Calculated properties

| compound | symmetry | system | theory | remark | result |
|---|---|---|---|---|---|
| Y₄InN₃ | No. 194 | - | DFT-r2SCAN | - | dNN(Y–N) 2.37 Å; dNN(Y–In) 3.32 Å |
| ZrW₂N₄ | No. 60 | (100) slab | DFT-r2SCAN | may be polar | surface formation energy 3.90 J/m^2 |
| Na₂S₃ | No. 15 | - | r²SCAN+rVV10 | - | G-modulus 7.6 GPa; elastic modulus (E) 20.1 GPa |
| MgTiO₃ | No. 2 | 600 K | DFT-r2SCAN | - | cubic anharmonic force as a percentage of the harmonic force at classical thermal displacements 21; four-phonon share of heat-carrying phonon scattering in per cent 14; off-diagonal contribution to lattice thermal conductivity in percent 10 |
| C₁₈H₁₆B₂F₈N₄ | No. 2 | - | r²SCAN+rVV10 | - | calculated band-gap energy 2.21 eV |
| CaAgRuF6 | P42nm | - | DFT-r2SCAN | - | calculated density 4.44 g cm⁻³ |
| W₂Ta₃Ni | No. 8 | - | MACE-MPA-0 (machine-learned potential) | - | atomic volume 16.4 A^3/atom |
| Mg₂Ge₃O₈ | No. 12 | point defect V_Ge, crystallographic site 2a located at 0, 0, 0 | r²SCAN with HSE06 band edges | - | number of unpaired electrons per defect of charge -3 1; number of unpaired electrons per defect of charge -4 0.00 |
| ordered Sr₀.₅Ca₀.₅O | No. 166 | hole transport | r²SCAN + spin-orbit coupling | - | thermoelectric power at room temperature and a carrier density of 1e+18 cm⁻³ 661 μV K⁻¹; thermoelectric power at room temperature and a carrier density of 1e+19 cm⁻³ 464 μV K⁻¹; thermoelectric power at room temperature and a carrier density of 1e+20 cm⁻³ 276 μV K⁻¹; thermoelectric power at room temperature and a carrier density of 1e+21 cm⁻³ 124 μV K⁻¹ |
| ThTa₃Ni₂ | No. 191 | (20-21) slab, non-spin-polarized | DFT-r2SCAN | - | work function 3.78 eV |
| ZrNb₃N₄ | No. 221 | - | DFT-r2SCAN | - | atomic volume 11.0 A^3/atom |
| Sr₂InNbO₆ | No. 12 | - | DFT-r2SCAN | - | splitting of the top two valence bands 0.00 eV |
| W₂IrPt | No. 25 | - | DFT-r2SCAN | - | real part of the relative permittivity at 633 nm 9.2; Im(ε) at 633 nm 21 |
| MgHgS2 | R3m | (01-18) surface, ending in MgS (out of MgHgS2) over MgHgS2, from the bulk band edges | DFT-r2SCAN | - | conduction band minimum below the vacuum level 5.03 eV |
| BaAgScS3 | P21/m | - | r²SCAN + spin-orbit coupling | The undoped crystal's own electrons and holes change the coefficient by 10 μV/K or more up to 10¹⁸ per cm³ at 900 K, and the second set's often at heavier doping and lower temperature too. Those values hang on the gap, and on giving electrons and holes the same relaxation time. r2SCAN usually makes a gap too narrow. HSE06 gives these bands a gap of 1.66 eV | Seebeck coefficient along the most conductive principal axis at 600 K without doping -49 μV K⁻¹; Seebeck coefficient along the most conductive principal axis at 900 K without doping -63 μV K⁻¹; intrinsic S at T = 600 K along the principal axis with the second-largest σ -726 μV K⁻¹; intrinsic S at T = 900 K along the principal axis with the second-largest σ -571 μV K⁻¹; thermoelectric power of the undoped crystal along its least conducting principal axis at 600 K -127 μV K⁻¹; thermoelectric power of the undoped crystal along its least conducting principal axis at 900 K -92 μV K⁻¹ |
| MgAg7In2Sn2 | I4/mmm | - | DFT-r2SCAN | - | N(EF) with SOC 0.34 per eV per atom |
| RhPt₅Zn₄ | No. 123 | - | DFT-r2SCAN | - | interband part of Im ε(ω) at a photon energy of 0.5 eV 84; interband part of Im ε(ω) at a photon energy of 0.75 eV 76; interband part of Im ε(ω) at a photon energy of 1 eV 34; interband part of Im ε(ω) at a photon energy of 1.25 eV 23; interband part of Im ε(ω) at a photon energy of 1.5 eV 19; interband part of Im ε(ω) at a photon energy of 2 eV 19 |
| CdBi2Te2Se2 | C2 | - | HSE12 | - | calculated band-gap energy 0.90 eV |
| ordered Cs₀.₈Rb₀.₂Br | No. 71 | - | DFT-HSE06 | - | calculated minimum direct band gap 5.53 eV; calculated electronic band gap Eg with SOC included 5.36 eV; calculated Eg^dir (with SOC) 5.36 eV |
| Pd6S | P-31c | - | DFT-r2SCAN | - | optical absorption per unit volume of a small spherical particle in water between 400 and 700 nm 17 μm²/μm³; optical absorption per unit volume of a small spherical particle in water between 700 and 1350 nm 4.6 μm²/μm³ |
| NbWPt₁₄ | No. 123 | - | DFT-r2SCAN | - | interband part of Im ε(ω) at a photon energy of 3 eV 19; interband part of Im ε(ω) at a photon energy of 5 eV 6.3 |
| Cd₃TeS₂ | No. 43 | 300 K | r²SCAN+rVV10 | - | κL along a 2.6 W m-1 K-1; lattice thermal conductivity along the b axis 2.4 W m-1 K-1; lattice part of the thermal conductivity along c 2.8 W m-1 K-1 |
| NbCo3Ga2 | P4/mmm | - | DFT-r2SCAN | - | dNN(Co–Ga) 2.49 Å; dNN(Nb–Co) 2.67 Å |
| Er2Os | Pnma | (010) surface | DFT-r2SCAN | - | work function 3.02 eV |